First-principles data

- Ag1 Te3 Ti1 Tl1 in P21/m: a learned potential, harmonic, at constant volume, on a structure that the potential relaxed and DFT didn't harmonic heat capacity at 298 K by a learned potential 145.2 J/(mol K)
- F6 Si1 Sn1 in P3: a learned potential, harmonic, at constant volume, on a structure that the potential relaxed and DFT didn't harmonic heat capacity at 298 K by a learned potential 153.6 J/(mol K)
- Zn2SbN3 in Imm2, element: Sb: a learned potential, harmonic, at constant volume, on a structure that the potential relaxed and DFT didn't harmonic heat capacity at 298 K by a learned potential 111.6 J/(mol K)
- Cu3 S3 Sb1 in R-3: a learned potential, harmonic, at constant volume, on a structure that the potential relaxed and DFT didn't harmonic heat capacity at 298 K by a learned potential 161.0 J/(mol K)
- In1 Pd2 Sc1 in Fm-3m: a learned potential, harmonic, at constant volume, on a structure that the potential relaxed and DFT didn't harmonic heat capacity at 298 K by a learned potential 95.6 J/(mol K)
- Cl5 Cs1 Li2 Na2 in Amm2: a learned potential, harmonic, at constant volume, on a structure that the potential relaxed and DFT didn't harmonic heat capacity at 298 K by a learned potential 234 J/(mol K)
- La3 Sb1 Se3 in C2: a learned potential, harmonic, at constant volume, on a structure that the potential relaxed and DFT didn't harmonic heat capacity at 298 K by a learned potential 169.4 J/(mol K)
- Ba4 Cd1 P4 Zn1 in Cm: a learned potential, harmonic, at constant volume, on a structure that the potential relaxed and DFT didn't harmonic heat capacity at 298 K by a learned potential 237 J/(mol K)
- Be1 Gd1 H2 Ir1 in P63/mmc, element: H: a learned potential, harmonic, at constant volume, on a structure that the potential relaxed and DFT didn't harmonic heat capacity at 298 K by a learned potential 75.0 J/(mol K)
- Ba2 O6 Pb1 Zr1 in P4/nbm: a learned potential, harmonic, at constant volume, on a structure that the potential relaxed and DFT didn't harmonic heat capacity at 298 K by a learned potential 210 J/(mol K)
- Pt1 Sc1 Si1 in P-62m: a learned potential, harmonic, at constant volume, on a structure that the potential relaxed and DFT didn't harmonic heat capacity at 298 K by a learned potential 67.2 J/(mol K)
- Al2 Pt2 Rh1 in I4/mmm: PET-MAD, harmonic, at constant volume, on a structure that the potential relaxed and DFT didn't harmonic heat capacity at 298 K by a learned potential 114.0 J/(mol K)
- ScRu2Si2 in I4/mmm, element: Sc: a learned potential, harmonic, at constant volume, on a structure that the potential relaxed and DFT didn't harmonic heat capacity at 298 K by a learned potential 108.0 J/(mol K)
- Co5 Li3 O8 in R-3m: a learned potential, harmonic, at constant volume, on a structure that the potential relaxed and DFT didn't harmonic heat capacity at 298 K by a learned potential 296 J/(mol K)
- sodium tetrafluoroborate (NaBF4) in I41/a: a learned potential, harmonic, at constant volume, on a structure that the potential relaxed and DFT didn't harmonic heat capacity at 298 K by a learned potential 106.2 J/(mol K); vs experiment: NaBF4 (Cmcm): heat capacity 120.3 J/(mol K) (298 K)
- Cu1 Sb2 Y1 in P4/nmm, element: Sb: a learned potential, harmonic, at constant volume, on a structure that the potential relaxed and DFT didn't harmonic heat capacity at 298 K by a learned potential 96.4 J/(mol K)